Calculated properties

r2SCAN+U predicts that Mo1 O6 Sb1 Sr1 [P3̄1c] has a rms displacement along one axis at 0 K (Sr) of 0.044 Å, a rms displacement along one axis at 0 K (Mo) of 0.035 Å, a rms displacement along one axis at 0 K (Sb) of 0.033 Å and a rms displacement along one axis at 0 K (O) of 0.058 Å.
DFT (r2SCAN) predicts that Ba2 Pd4 Sn3 Sr1 [P4̄m2] has a colour CIELAB (L*) of 71, a colour CIELAB (a*) of 13, a colour CIELAB (b*) of 3 and a colour CIELAB (C*) of 13.